DFT results

Compound; Space group; System; Method; Result
YBi3Se6; P21/m; -; r2SCAN+rVV10 shifted to the HSE06 gap; "computed onset energy in excess of the band gap Eg 0.24 eV; photon energy hν at the 10 per micron onset of direct absorption 2.24 eV; α at 589 nm (direct transitions only) 4.7 per μm; theoretical maximum power conversion efficiency of a 0.5 μm thick solar cell from direct absorption 24.1 %"
Ca3CdO4; No. 47; biaxial ε∥ = -1.5%, (001) plane; DFT (r2SCAN); "minimum optical phonon frequency ω_min at the Γ point (imaginary modes negative) 110.8 cm⁻¹; average ε∞ 3.926; orientationally averaged refractive index in the long-wavelength limit 1.982"